Task: estimate the hybrid DFT (HSE06) result for K2SnSTe2 (P3m1) (remark: without LO-TO splitting).
Answer: ω_max(Γ) 210 1/cm

Q: What does DFT (r2SCAN) give for CaY2F8 (C2/m, No. 12) (remark: has imaginary modes; without LO-TO splitting)?
A: The ω_max(Γ) is 466 1/cm.